Computed values

crystal, space group, functional, remark, result
SrMnGe2, P21/m, DFT (r2SCAN), -, plasma frequency 3.02 eV; rms Fermi velocity 4.89 ×10⁵ m/s; resistivity times mean free path 28.5 ×10⁻¹⁶ Ω m²; lowest plasma frequency 1.80 eV; highest plasma frequency 3.97 eV; resistivity times mean free path along best axis 17.0 ×10⁻¹⁶ Ω m²
TiSi2(001) [Fddd]/Ag2BaGeS4(110) contact, -, r2SCAN+rVV10 with HSE06 band edges, this method failed a lab check: a barrier's change between two metals on one substrate, electron barrier 0.66 eV; hole barrier 0.97 eV